{"compound": "AlZnAsSe", "space_group": "R3m, rhombohedral", "system": "at 300 K", "method": "r2SCAN", "frequency below which phonons contribute 50% of κL [cm⁻¹]": 57, "frequency below which phonons contribute 90% of κL [cm⁻¹]": 122}